Simulation summary

MgTi2O4 [#227] / r²SCAN / calculated density: 4.01 g cm⁻³; vs expt.: density 4.05 g/cm³ (spinel, pycnometry)
Mn3Sb [#139] / PBE / calculated density: 8.41 g cm⁻³ / formation energy with respect to competing phases: 100 meV atom⁻¹ / cohesion energy: 3.51 eV per atom / density of states at the Fermi level: 0.60 per eV per atom